First-principles data

## tetragonal AgCu₂Mg₂Sc₂Zn (P-4m2, no. 115)
r²SCAN results
hull distance: 25 meV atom⁻¹
energy of cohesion: 3.19 eV atom⁻¹
D(EF): 0.59 per eV per atom
bare Sommerfeld coefficient: 11.20 mJ/(mol K²)
volumetric mass density: 5.33 g/cm^3

## tetragonal Sc₂Ru₅InSi₂ (scandium ruthenium indium silicide) (P4/mbm, no. 127)
r²SCAN results
hull distance: 5 meV atom⁻¹
energy of cohesion: 5.76 eV atom⁻¹
D(EF): 0.63 per eV per atom
bare Sommerfeld coefficient: 14.9 mJ/(mol K²)
volumetric mass density: 8.20 g/cm^3

## orthorhombic La-Sn compound LaSn (Cmmm, no. 65)
r²SCAN results
hull distance: 91 meV atom⁻¹
energy of cohesion: 4.42 eV atom⁻¹
D(EF): 0.53 per eV per atom
bare Sommerfeld coefficient: 2.48 mJ/(mol K²)
volumetric mass density: 7.13 g/cm^3
formation enthalpy with spin-orbit coupling: -0.831 eV atom⁻¹

## NiAs-type titanium monoselenide (TiSe) (P6₃/mmc, no. 194)
r²SCAN results
hull distance: 34 meV atom⁻¹
energy of cohesion: 4.85 eV atom⁻¹
D(EF): 0.57 per eV per atom
bare Sommerfeld coefficient: 2.66 mJ/(mol K²)
volumetric mass density: 5.83 g/cm^3